Simulation summary

| Compound | Space group | Theory | Result |
|---|---|---|---|
| AmKNaNbO5 | #129 | r2SCAN shifted to the HSE06 gap | n(E ⊥ c) at 589 nm 1.89; refractive index for 589 nm light polarised parallel to the c-axis 1.86 |
| barium chromium nitride (Ba3CrN4) | #61 | r2SCAN shifted to the HSE06 gap | refractive index n along [100] at λ = 589 nm 2.72; refractive index along the b axis at 589 nm 2.72; refractive index for 589 nm light polarised parallel to the c-axis 2.76 |
| Pb3(IO3)2Cl4 | C2/c | r2SCAN shifted to the HSE06 gap + SOC | principal refractive index at 589 nm (axis inclined 9° to c) 2.21; refractive index along the b axis at 589 nm 2.22; refractive index at 589 nm for light polarized almost perpendicular to the bc plane 2.29 |
| Pb2ScUS6 | P21/c | r2SCAN shifted to the HSE06 gap | refractive index for 589 nm light polarised at an angle of 16° to the a-axis 3.35; principal refractive index at 589 nm (axis inclined 50° to c) 3.38; refractive index along the b axis at 589 nm 3.50 |
| As3KO12Sn2 | #167 | r2SCAN shifted to the HSE06 gap | n(E ⊥ c) at 589 nm 1.69; refractive index for 589 nm light polarised parallel to the c-axis 1.71 |
| FeAlO(PO4) | P21/c | r2SCAN+U shifted to the HSE06 gap | refractive index for 589 nm light polarised at an angle of 27° to the a-axis 1.61; refractive index along the b axis at 589 nm 1.63; principal refractive index at 589 nm (axis inclined 35° to c) 1.64 |
| cesium barium neptunium oxide (CsBa2NpO5) | #71 | r2SCAN shifted to the HSE06 gap | refractive index n along [100] at λ = 589 nm 1.90; refractive index along the b axis at 589 nm 1.92; refractive index for 589 nm light polarised parallel to the c-axis 1.99 |
| TlZn2F5 | Cmcm | r2SCAN shifted to the HSE06 gap | refractive index n along [100] at λ = 589 nm 1.71; refractive index along the b axis at 589 nm 1.73; refractive index for 589 nm light polarised parallel to the c-axis 1.73 |
| HSrTe | #160 | r2SCAN+rVV10 shifted to the HSE06 gap | n(E ⊥ c) at 589 nm 2.49; refractive index for 589 nm light polarised parallel to the c-axis 2.57 |
| lithium barium uranium sulfide (Li3Ba2US6) | #12 | r2SCAN+rVV10 shifted to the HSE06 gap | principal refractive index at 589 nm (axis inclined 45° to c) 2.27; refractive index along the b axis at 589 nm 2.30; refractive index for 589 nm light polarised at an angle of 24° to the a-axis 2.30 |
| barium strontium calcium telluride (BaSrCa2Te4) | #10 | r2SCAN+rVV10 shifted to the HSE06 gap | refractive index along the b axis at 589 nm 2.58; refractive index for 589 nm light polarised at an angle of 9° to the a-axis 2.58; index of refraction at 589 nm almost perpendicular to the ab-plane 2.60 |
| calcium lead tin chloride (Ca2PbSnCl8) | #10 | r2SCAN+rVV10 shifted to the HSE06 gap | principal refractive index at 589 nm (axis inclined 36° to c) 1.92; refractive index for 589 nm light polarised at an angle of 36° to the a-axis 1.94; refractive index along the b axis at 589 nm 1.96 |